{"compound": "hexagonal Sc3Ir3Ge2B", "space_group": "P-62m, no. 189", "method": "r2SCAN", "absolute value of eQV_zz/h at the germanium nucleus [MHz]": 11.7, "Ge NQR frequency ν_NQR (highest line) [MHz]": 1.95, "electric field gradient asymmetry η at the boron nucleus": 0.00}
{"compound": "hexagonal niobium selenide (NbSe2)", "space_group": "P63/mmc, no. 194", "system": "point defect Ge_Se (site 2 of 2), site fraction 1/32", "method": "r²SCAN+D3(BJ)", "density of states within about 0.4 eV of the Fermi energy [states/eV per atom]": 0.590}